{"formula": "CoFe₂B₂", "sg": "P4/mbm", "xc": "r2SCAN meta-GGA", "field gradient Vzz (B) [×10²¹ V/m²]": -0.31, "field gradient's asymmetry (B)": 0.76, "quadrupole coupling size (B) [MHz]": 0.307, "highest NQR line (B) [MHz]": 0.167}
{"formula": "CsGeH", "sg": "P2₁/m", "xc": "r2SCAN+rVV10 shifted to the HSE06 gap", "calculated onset above band gap [eV]": 0.48, "onset of direct absorption at 10 per μm [eV]": 1.89, "efficiency of an ideal solar cell 0.5 μm thick by direct absorption [%]": 18.9}
{"formula": "BiBaSbO₆", "sg": "P3̄1c", "case": "Bi-site Sn (Sn(Bi)), chemical potentials set by the host's decomposition products", "xc": "r2SCAN with HSE06 band edges", "remark": "further charges may be stable", "formation energy with Fermi level at valence band top (charge 0) [eV]": 1.22, "formation energy with Fermi level at valence band top (charge -1) [eV]": 2.94}
{"formula": "NaCl-type GaN", "case": "-1% isotropic strain within the (111) plane", "xc": "DFT (PBEsol)", "lowest optical phonon at the zone centre (negative if imaginary) [cm⁻¹]": 260.0}
{"formula": "GaRhFeHf", "sg": "F4̄3m", "xc": "r2SCAN meta-GGA", "mean Bader basin volume (Hf) [Å³]": 12.3, "mean Bader basin volume (Fe) [Å³]": 13.6, "mean Bader basin volume (Rh) [Å³]": 18.6, "mean Bader basin volume (Ga) [Å³]": 13.2}
{"formula": "Re₂WZrN₆", "sg": "Cmcm", "xc": "r2SCAN meta-GGA", "calculated band gap [eV]": 0.1}
{"formula": "Hf5TiIn4", "sg": "P4/mmm", "xc": "r2SCAN meta-GGA", "interband ε2 (0.5 eV)": 72, "interband ε2 (0.75 eV)": 30, "interband ε2 (1 eV)": 20, "interband ε2 (1.25 eV)": 22, "interband ε2 (1.5 eV)": 23, "interband ε2 (2 eV)": 17}
{"formula": "I-42d ZnSiAs2(110) on P-4m2 Si3Ge(112) [diamond structure (110)]", "xc": "r2SCAN+rVV10 with HSE06 band edges", "remark": "not checked against measurements", "valence offset (film less substrate) [eV]": -0.33, "conduction offset (film less substrate) [eV]": 0.54}